First-principles data

Compound  Symmetry  Method  Unit cell volume (hexagonal axes) [Å³]  Number of atoms in the cell  Volume per atom [Å³]
PdZnF6  R-3  PET-OMAD-S (machine-learned potential)  295.1  24  12.29